Computed values

rubidium zirconate (Cmc2$_{1}$, #36)
functional: r²SCAN
volume of the unit cell (24 atoms): 559.7 Å³

TaNbCo4 (F-43m)
functional: MACE-MPA-0 (machine-learned potential)
volume of the unit cell: 306.3 Å³
number of atoms in the cell: 24